Computed values

HSE06 hybrid DFT predicts that tetragonal Cu$_{2}$YLa$_{3}$O$_{8}$ (space group P4mm) has a calculated band gap of 2.17 eV.

r2SCAN+rVV10 predicts that triclinic C$_{9}$H$_{5}$N (space group P$\bar{1}$) has a calculated band gap of 3.06 eV.

HSE06 hybrid DFT predicts that C9H14Br4 (space group P-1) has a calculated band gap of 4.64 eV.

As measured, AsS (α-realgar, P21/c) at ambient pressure has a band gap of 2.4 eV. r2SCAN+rVV10 predicts that AsS (space group C2/c) (at 1.5 GPa) has a calculated band gap of 1.75 eV.

HSE06 hybrid DFT predicts that Fr<sub>2</sub>RuO<sub>2</sub>F<sub>4</sub> (space group C2/m, monoclinic) has a calculated band gap of 3.06 eV.

G0W0 with spin-orbit coupling gives AgZn2GaTe4 (space group Cm) a calculated band gap of 0.54 eV.

PBEsol+U gives rhombohedral CuF$_{3}$ (space group R$\bar{3}$c) a calculated band gap of 0.00 eV.

HSE06 hybrid DFT predicts that BaCoP2O7 (space group P21/c) has a calculated band gap of 4.88 eV.

r2SCAN meta-GGA gives tetragonal Cu$_{9}$Pt$_{2}$Pd (space group P4/mmm) a calculated band gap of 0.00 eV.

rVV10 predicts that C10H8Br2F2Sb2Pt (space group P-1) has a calculated band gap of 0.19 eV.

HSE06 hybrid DFT gives tetragonal BeTl$_{2}$SiTe$_{4}$ (space group I$\bar{4}$2m) a calculated band gap of 0.75 eV.

GW (G0W0@HSE06) gives AgCdAlTe3 (space group Cm) (+0.8% biaxial strain in the (001) plane) a calculated band gap of 1.60 eV.

HSE06 hybrid DFT predicts that triclinic Bi$_{2}$La$_{4}$O$_{9}$ (space group P1) has a calculated band gap of 3.61 eV.

r2SCAN meta-GGA gives monoclinic Ag$_{5}$As (space group Cm) a calculated band gap of 0.00 eV.

r2SCAN+rVV10 predicts that triclinic C$_{20}$H$_{18}$Br$_{4}$Cl$_{2}$I$_{2}$N$_{2}$O$_{2}$ (space group P$\bar{1}$) has a calculated band gap of 1.09 eV.

HSE06 hybrid DFT predicts that orthorhombic AgK$_{3}$Se$_{4}$ (space group Immm) has a calculated band gap of 0.10 eV.